Calculated properties

r2SCAN meta-GGA gives AlZn₂SrGe in No. 42 a unit cell volume of 406.9 Å³ and a number of formula units Z of 4.

r2SCAN+rVV10 gives NaInBr4 in P212121 a unit cell volume of 751.9 Å³ and a number of atoms in the cell of 24.

DFT-LDA predicts that GaInCdSe₂Te₂ in No. 5 has a unit cell volume of 405.3 Å³, a number of formula units Z of 2 and a volume per atom of 28.95 Å³.

r2SCAN+D3(BJ) predicts that C₄O₂S₄ in No. 14 has a unit cell volume (Z = 2) of 333.5 Å³ and a volume per atom of 16.68 Å³.

DFT-LDA gives GaInO₃ in No. 161 a unit cell volume (hexagonal axes, Z = 6) of 322.4 Å³ and a volume per atom of 10.75 Å³.

vdW-DF3-opt2 gives BaSe2 in C2/c a unit cell volume (Z = 4) of 392.4 Å³.

BEEF-vdW predicts that CoRh in No. 123 has a unit cell volume (Z = 1) of 26.00 Å³.

r2SCAN meta-GGA predicts that PtPdBa₂ in No. 51 has a unit cell volume of 246.2 Å³, a number of formula units Z of 2 and a volume per atom of 30.78 Å³.

DFT (PBEsol) predicts that Au₃Ca₂Si in No. 25 has a unit cell volume of 126.6 Å³ and a number of formula units Z of 1.

PBEsol+D3 predicts that CuPt-ordered GaP₀.₅As₀.₅ in No. 160 has a unit cell volume (hexagonal axes) of 257.2 Å³, a number of atoms in the cell of 12 and a volume per atom of 21.44 Å³.

r2SCAN+rVV10 gives PtSeO₃ in No. 12 a unit cell volume (Z = 4) of 291.6 Å³ and a volume per atom of 14.58 Å³.

r2SCAN meta-GGA predicts that Zn₂ErPr₂Ca in No. 123 has a unit cell volume (6 atoms) of 172.7 Å³ and a volume per atom of 28.79 Å³.

r2SCAN meta-GGA gives Fe₃Mn₂ in No. 15 a unit cell volume of 265.6 Å³ and a number of atoms in the cell of 20.

DFT (PBEsol) gives YAg₂Sr in No. 225 a unit cell volume (16 atoms) of 401.7 Å³ and a volume per atom of 25.11 Å³.

r2SCAN meta-GGA gives KB₄CN₃ in No. 187 a unit cell volume (9 atoms) of 128.3 Å³ and a volume per atom of 14.26 Å³.

DFT (PBE) gives ScPb2TaO6 in Pmm2 a unit cell volume (Z = 1) of 141.9 Å³.

rigid-ion Morse (force field) predicts that TiGe₂O₆ in No. 5 has a unit cell volume of 317.1 Å³ and a number of atoms in the cell of 18.

r2SCAN-L predicts that RaN₂ in No. 15 has a unit cell volume (12 atoms) of 240.8 Å³.

r2SCAN meta-GGA gives CaAl2S4 in Fddd a unit cell volume of 4908 Å³ and a number of atoms in the cell of 224.

PET-MAD-S 1.6 (machine-learned potential) predicts that ReWO₆ in No. 123 has a unit cell volume (Z = 1) of 107.3 Å³ and a volume per atom of 13.41 Å³.

MACE-MPA-0 (machine-learned potential) gives GaNi₂ in No. 194 a unit cell volume of 71.33 Å³ and a number of formula units Z of 2.

r2SCAN+rVV10 gives PuTlS₂ in No. 166 a unit cell volume (hexagonal axes, Z = 3) of 323.3 Å³ and a volume per atom of 26.94 Å³.

r2SCAN+D3(BJ) gives Ag₂Au₈Sc in No. 12 a unit cell volume (Z = 2) of 380.1 Å³.

PET-OMAD-S (machine-learned potential) predicts that CsPbI3 in Cmcm has a unit cell volume of 881.0 Å³ and a number of atoms in the cell of 20.